First-principles data

Calculations on YbAcON [Pca21, orthorhombic] with r²SCAN yield a density of states effective mass for electrons of 1.4 m₀, an effective density of states at the conduction band edge at 300 K of 4.1e+19 cm^-3, an energy of the next conduction band above the lowest one of 0.00 eV, a hole density-of-states effective mass of 46 m₀, an effective valence band density of states (300 K) of 7.9e+21 cm^-3 and a valence-band separation Ev1 − Ev2 of 0.00 eV.

With r²SCAN with spin–orbit coupling, we obtain for LaInTe2 [Amm2] (remark: The undoped crystal's own electrons and holes change the coefficient by 10 μV/K or more up to 10¹⁹ per cm³ at 600 K and up to 10²⁰ at 900 K, and the second set's often at heavier doping and lower temperature too. Those values, of which some even have their sign reversed, hang on the gap, and on giving electrons and holes the same relaxation time. r2SCAN usually makes a gap too narrow. HSE06 gives these bands a gap of 0.41 eV) a thermopower S (undoped, c direction, 300 K) of -26 uV/K, a thermopower S (undoped, c direction, 600 K) of 1 uV/K and a thermopower S (undoped, c direction, 900 K) of 10 uV/K.

Calculations on R-3c Al2O3(0001) on top of ML InSe with r²SCAN+rVV10 (remark: an idealized interface; this method failed its lab check) yield an ion-clamped inverse interfacial capacitance Ci⁻¹ of 4.5 m²/F and a ΔEOT (frozen ions) of 1.6 Å.

With HSE, we obtain for CoNb2O6 [Pbcn] a maximum absolute local magnetic moment on Co (atomic-sphere integration) of 2.63 μ_B.

With HSE, we obtain for NiAl24B7N32 [P1, triclinic] a calculated bandgap energy of 1.4 eV.

With r²SCAN+rVV10, we obtain for KAgSeCl6 [P312, trigonal] a V/N of 28 Å^3/atom.

Calculations on Y4RuSe3 [Cmmm, orthorhombic] with r²SCAN yield a ρλ product along the least favorable axis of 45.7 ×10⁻¹⁶ Ω m².

Calculations on FrCeAuS3 [Cmcm, orthorhombic] with r²SCAN+rVV10 yield an electron band mass of 35.00 m₀.

Calculations on YHf5N6 [C2/m, monoclinic] with r²SCAN yield a dNN(Hf–N) of 2.22 Å and a dNN(Y–N) of 2.35 Å.

Calculations on La6CoSn2 [Fm-3m, cubic] with r²SCAN yield a V/N of 31 Å^3/atom.

With r²SCAN, we obtain for Y2Co12Si7 [P-6, hexagonal] a slope of ln(magnetic moment) vs. ln(volume) of 5.07 and a K of 179 GPa.

With r²SCAN, we obtain for MnCo7Pd24 [Pm-3m, cubic] a V/N of 14 Å^3/atom.

Calculations on Mg2AuInS4 [I-42m, tetragonal] with r²SCAN yield a calculated density of 4.34 g/cm^3.

With r²SCAN, we obtain for Zn5Se4S [P3m1] a maximum longitudinal piezoelectric stress coefficient of 0.08 C m⁻², a largest longitudinal piezoelectric charge coefficient of 1.3 pC/N, a maximum shear piezoelectric charge constant of 2.3 pC/N, a magnitude of the hydrostatic piezoelectric coefficient dh of 0.5 pC/N, a maximum longitudinal g coefficient of 15.9 mV m/N and a maximum k_t² of 0.1 %.

Calculations on Y2Fe3B6 [Cmmm, orthorhombic] with r²SCAN yield a ΔHf of -0.5 eV atom⁻¹.

Calculations on Hg3Zn3Se4Te2 [Cm] (at 0.5 GPa) with r²SCAN yield a lowest zone-centre optic mode frequency (negative when imaginary) of 16.70 cm^-1.

With r²SCAN+U, we obtain for SrCaNiF6 [P-31c, trigonal] a density of states effective mass for electrons of 25 m₀, an effective density of states at the conduction band edge at 300 K of 3.2e+21 cm^-3, a separation between the lowest conduction band and the next one of the same spin of 0.00 eV, an energy separation to the opposite-spin conduction band minimum of 0.43 eV, a hole density-of-states effective mass of 30 m₀ and an effective valence band density of states (300 K) of 4.2e+21 cm^-3.

Calculations on PbMg4Fe3P16O48 [P-1, triclinic] with r²SCAN+U yield a calculated density of 3.21 g/cm^3 and an energy relative to the most stable decomposition products of 23 meV atom⁻¹.

With r²SCAN+rVV10, we obtain for NiBSe3 [C2/m, monoclinic] (600 K) a median MFP of heat-carrying phonons of 94 nm, a median vg (heat carriers) of 3.1 km s⁻¹ and a median relaxation time of heat-carrying phonons of 25 ps.

With r²SCAN, we obtain for LaRh2Al3 [Cmcm, orthorhombic] a reflectance at a wavelength of 450 nm of 44 %, a reflectance at a wavelength of 550 nm of 50 %, a reflectance at a wavelength of 633 nm of 55 % and a reflectance at a wavelength of 650 nm of 57 %.

Calculations on holes in PbS [Cmcm] with HSE06 with spin–orbit coupling yield a (S²σ/τ)_max at T = 300 K subject to abs(S) ≥ 100 μV/K of 14 ×10¹⁰ W/(m K² s).

Calculations on BeAs2 [C2/c, monoclinic] (P = 4 GPa) with r²SCAN yield a V/N of 18 Å^3/atom.

Calculations on a vacant oxygen site (Va_O) in KTaP2O6(P2O7) [P212121, orthorhombic] (4a site at x = 0.1, y = 0.4, z = 0.92, growth conditions giving the lowest defect formation energy) with r²SCAN with HSE06 band edges (remark: further charges may be stable) yield a formation energy in the +2 charge state with the Fermi level at the valence band maximum of -4.24 eV, a formation energy in the +1 charge state with the Fermi level at the valence band maximum of -1.54 eV and a formation energy in the 0 charge state with the Fermi level at the valence band maximum of 0.61 eV.

Calculations on MgNiO2 [P4/mmm, tetragonal] with r²SCAN+U yield an EFG Vzz (Mg) of 0.051 ×10²¹ V/m², a Mg-site field-gradient asymmetry parameter of 0.13, a magnitude of CQ(Mg) of 0.244 MHz, a position of the highest-frequency peak in the magnesium NQR spectrum of 0.073 MHz, an EFG Vzz (Ni) of -0.46 ×10²¹ V/m² and a Ni-site field-gradient asymmetry parameter of 0.03.

Calculations on the Sn0.125Ge0.875/Ge0.84375Si0.15625 heterojunction, pseudomorphic on Ge0.9Sn0.1(001) with HSE06 with spin–orbit coupling yield a conduction band lineup (Ge0.84375Si0.15625 measured from Sn0.125Ge0.875) of 0.170 eV, a valence band lineup (Sn0.125Ge0.875 measured from Ge0.84375Si0.15625) of 0.148 eV, a calculated bandgap of Sn0.125Ge0.875 of 0.280 eV and a calculated bandgap of Ge0.84375Si0.15625 of 0.598 eV.

Calculations on an a-Si0.7B0.3O1.85/ML WSe2 stack with dielectric-dependent PBE0 (remark: a learned potential made the glass; this method failed its lab check) yield a calculated Eg of the dielectric of 10.275 eV.

With r²SCAN, we obtain for Ca2Pt5Au5 [Pmmm, orthorhombic] a Bader partial charge averaged over Ca sites of 1.54 e, a Bader partial charge averaged over Pt sites of -0.34 e and a Bader partial charge averaged over Au sites of -0.28 e.

With r²SCAN+rVV10, we obtain for caesium hexachloroantimonate [C2/c, monoclinic] an EFG Vzz (Cs) of -1.54 ×10²¹ V/m², a Cs-site field-gradient asymmetry parameter of 0.15, a magnitude of CQ(Cs) of 0.128 MHz, a position of the highest-frequency peak in the cesium NQR spectrum of 0.027 MHz, an EFG Vzz (Sb) of -1.32 ×10²¹ V/m² and a Sb-site field-gradient asymmetry parameter of 0.70.

Calculations on Rb3CePu2O9 [Cm, monoclinic] with r²SCAN yield a net magnetization of 0.3 μ_B/atom.

With r²SCAN, we obtain for SrCuO2 [Cmcm] (at 300 K) a third-order force as a percentage of the second-order force for classical thermal displacements of 18, a 4ph percentage of the scattering rate of heat-carrying modes of 5 and a 100 × κC/(κP + κC) of 3.

With r²SCAN, we obtain for Sr2Zn3AlGe4 [P-4m2, tetragonal] a K0 of 64 GPa.

Calculations on Gd3BiO4I4 [Amm2, orthorhombic] with r²SCAN+rVV10 yield an EFG Vzz (Bi) of -10.9 ×10²¹ V/m², a Bi-site field-gradient asymmetry parameter of 0.12, a magnitude of CQ(Bi) of 112 MHz and a position of the highest-frequency peak in the bismuth NQR spectrum of 18.6 MHz.